Computed values

Y5Mo2O12 (C2/m); r²SCAN with the gap of HSE06, with independent particles; film extinction coefficient at 193 nm: 0.45; Re(ñ) of the film at 193 nm: 2.11
Bi<sub>2</sub>NaO<sub>6</sub>Ta (Pa-3); r²SCAN with the gap of HSE06, with independent particles; film extinction coefficient at 193 nm: 1.42; Re(ñ) of the film at 193 nm: 2.48
BFe<sub>6</sub>Ge<sub>2</sub> (P-62m); r²SCAN, with independent particles; film extinction coefficient at 193 nm: 2.26; Re(ñ) of the film at 193 nm: 1.78; layer thickness d (OD = 3, λ = 193 nm): 47 nm
BeCo<sub>2</sub>Si (Fm-3m); r²SCAN, with independent particles; film extinction coefficient at 193 nm: 2.00; Re(ñ) of the film at 193 nm: 2.37; layer thickness d (OD = 3, λ = 193 nm): 52 nm